{"formula": "Ti₄C₂SbAs", "sg": "P-6m2", "xc": "r2SCAN", "colour CIELAB (L*)": 75, "colour CIELAB (a*)": 4, "colour CIELAB (b*)": 9, "colour CIELAB (C*)": 10}
{"formula": "Zr₂Au₆Al", "sg": "C2/m", "xc": "r2SCAN", "colour CIELAB (L*)": 77, "colour CIELAB (a*)": -2, "colour CIELAB (b*)": 1, "colour CIELAB (C*)": 2}
{"formula": "Sc3PtN", "sg": "Pnma", "xc": "r2SCAN", "colour CIELAB (L*)": 64, "colour CIELAB (a*)": 1, "colour CIELAB (b*)": -1, "colour CIELAB (C*)": 1}
{"formula": "La₂Au₄Ga₃Ge", "sg": "P-4m2", "xc": "r2SCAN", "colour CIELAB (L*)": 80, "colour CIELAB (a*)": -1, "colour CIELAB (b*)": 7, "colour CIELAB (C*)": 8}
{"formula": "Sr₄Zn₃", "sg": "R-3m", "xc": "r2SCAN", "colour CIELAB (L*)": 79, "colour CIELAB (a*)": 0.00, "colour CIELAB (b*)": 1, "colour CIELAB (C*)": 1}
{"formula": "Y₃Rh₉Si₂Sb₃", "sg": "P-62m", "xc": "r2SCAN", "colour CIELAB (L*)": 77, "colour CIELAB (a*)": 0.00, "colour CIELAB (b*)": 4, "colour CIELAB (C*)": 4}
{"formula": "NbNi2TeSe2", "sg": "P21/m", "xc": "r2SCAN+rVV10", "colour CIELAB (L*)": 71, "colour CIELAB (a*)": -1, "colour CIELAB (b*)": -2, "colour CIELAB (C*)": 2}
{"formula": "MgPtAu2", "sg": "I-4m2", "xc": "r2SCAN", "colour CIELAB (L*)": 81, "colour CIELAB (a*)": 2, "colour CIELAB (b*)": 6, "colour CIELAB (C*)": 6}
{"formula": "MgNi₂Ga₃", "sg": "Cmcm", "xc": "r2SCAN", "colour CIELAB (L*)": 77, "colour CIELAB (a*)": 2, "colour CIELAB (b*)": 3, "colour CIELAB (C*)": 4}
{"formula": "La₂Pd₃Sn₄Ge", "sg": "P-4m2", "xc": "r2SCAN", "colour CIELAB (L*)": 78, "colour CIELAB (a*)": 1, "colour CIELAB (b*)": 3, "colour CIELAB (C*)": 3}
{"formula": "Ti₂NbFe₅B₂", "sg": "P4/mbm", "xc": "r2SCAN", "colour CIELAB (L*)": 82, "colour CIELAB (a*)": -1, "colour CIELAB (b*)": 2, "colour CIELAB (C*)": 3}
{"formula": "CeIrSi", "sg": "P2₁3", "xc": "r2SCAN", "colour CIELAB (L*)": 77, "colour CIELAB (a*)": -1, "colour CIELAB (b*)": 5, "colour CIELAB (C*)": 5}
{"formula": "Cu₂Au₄Zn", "sg": "I4/mmm", "xc": "r2SCAN", "colour CIELAB (L*)": 87, "colour CIELAB (a*)": 1, "colour CIELAB (b*)": 9, "colour CIELAB (C*)": 10}
{"formula": "YPt2Sn2", "sg": "P4/nmm", "xc": "r2SCAN", "colour CIELAB (L*)": 74, "colour CIELAB (a*)": 6, "colour CIELAB (b*)": 5, "colour CIELAB (C*)": 8}
{"formula": "Ca₂YAu", "sg": "P4mm", "xc": "r2SCAN", "colour CIELAB (L*)": 83, "colour CIELAB (a*)": 4, "colour CIELAB (b*)": 8, "colour CIELAB (C*)": 9}
{"formula": "Sc₂RuBi", "sg": "P4/mmm", "xc": "r2SCAN", "colour CIELAB (L*)": 77, "colour CIELAB (a*)": 1, "colour CIELAB (b*)": 1, "colour CIELAB (C*)": 2}
{"formula": "Hf₆N₅", "sg": "C2/m", "xc": "r2SCAN", "colour CIELAB (L*)": 86, "colour CIELAB (a*)": -2, "colour CIELAB (b*)": 3, "colour CIELAB (C*)": 4}
{"formula": "V₂Rh₃", "sg": "Immm", "xc": "r2SCAN", "colour CIELAB (L*)": 87, "colour CIELAB (a*)": -2, "colour CIELAB (b*)": -1, "colour CIELAB (C*)": 2}
{"formula": "Li5Zn2Al2", "sg": "P-3m1", "xc": "r2SCAN", "colour CIELAB (L*)": 68, "colour CIELAB (a*)": 18, "colour CIELAB (b*)": -4, "colour CIELAB (C*)": 19}
{"formula": "VRh₆Ir₂", "sg": "C2/m", "xc": "r2SCAN", "colour CIELAB (L*)": 89, "colour CIELAB (a*)": 0.00, "colour CIELAB (b*)": 1, "colour CIELAB (C*)": 1}
{"formula": "Y3RhIr2In2Ge", "sg": "Amm2", "xc": "r2SCAN", "colour CIELAB (L*)": 74, "colour CIELAB (a*)": 2, "colour CIELAB (b*)": -4, "colour CIELAB (C*)": 5}
{"formula": "Y2NiSb2", "sg": "P63/mmc", "xc": "r2SCAN", "colour CIELAB (L*)": 71, "colour CIELAB (a*)": 3, "colour CIELAB (b*)": 2, "colour CIELAB (C*)": 4}
{"formula": "Pd8Au2B", "sg": "Imm2", "xc": "r2SCAN", "colour CIELAB (L*)": 81, "colour CIELAB (a*)": 0.00, "colour CIELAB (b*)": 2, "colour CIELAB (C*)": 2}
{"formula": "YAg₂Sn₃Se₆", "sg": "C2/m", "xc": "r2SCAN+rVV10", "colour CIELAB (L*)": 70, "colour CIELAB (a*)": -2, "colour CIELAB (b*)": -5, "colour CIELAB (C*)": 5}